crystal & symmetry & theory & temperature coefficient of resistivity at room temperature [% per K] & 77 K resistivity [μΩ·cm] & 300 K resistivity of a 8 nm line along the most conductive of the three axes [μΩ·cm] & current-weighted electron mean free path at room temperature [nm] & Drude lifetime τ_D at room temperature [fs] & electronic thermal conductivity LσT at room temperature (Wiedemann–Franz) [W/mK] \\
\hline
ScZrN₂ & R3̄m, rhombohedral & r²SCAN & 0.48 & 0.74 & 26 & 8.0 & 8.5 & 54 \\
DyRuAsO & P4/nmm, tetragonal & r²SCAN & 0.36 & 4.6 & 35 & 11 & 22 & 26 \\
Y₃Rh₃Ga₈ & Immm, orthorhombic & r²SCAN & 0.36 & 10 & 64 & 3.9 & 8.2 & 12 \\
YRhAl & Pnma & r²SCAN & 0.36 & 8.0 & 38 & 4.3 & 8.0 & 16 \\